{"compound": "monoclinic K2SnCl6", "system": "(011)-oriented surface, top layer KCl, then 4 Cl", "method": "r2SCAN+rVV10", "change in distance of the outermost Cl atoms from the slab midplane on relaxation [Å]": -0.17, "change in distance of the outermost K atoms from the slab midplane on relaxation [Å]": -0.52}
{"compound": "Ba2ZnS3", "space_group": "Pnma", "system": "(100)-oriented surface, top layer a half layer of Ba, then S", "method": "r2SCAN+rVV10", "change in distance of the outermost Ba atoms from the slab midplane on relaxation [Å]": -0.45}
{"compound": "La5Ti5O17", "space_group": "Pnnm", "system": "(100)-oriented surface, top layer O (out of 5 O), then 4 O (out of 5 O) and O", "method": "DFT-r2SCAN", "change in distance of the outermost O atoms from the slab midplane on relaxation [Å]": -0.12}
{"compound": "Mg7In", "space_group": "I4/mmm", "system": "(114) surface, ending in Mg7In over Mg7In", "method": "DFT-r2SCAN", "change in distance of the outermost Mg atoms from the slab midplane on relaxation [Å]": 0.05, "change in distance of the outermost In atoms from the slab midplane on relaxation [Å]": 0.02}